First-principles data

PbAl2S4 (space group Cccm) / r²SCAN / unit cell volume (Z = 4) 654.9 Å³
NaCu2Se2 (space group C2/m) / r2SCAN+rVV10 / unit cell volume (Z = 4) 415.6 Å³
Pb5SSe3Te (space group R3m) / PET-OMAD-S (machine-learned potential) / unit cell volume (hexagonal axes) 864.6 Å³ / number of formula units Z 3
Ti4In3 (space group P6/mmm) / SevenNet-0 (machine-learned potential) / unit cell volume 136.7 Å³ / number of formula units Z 1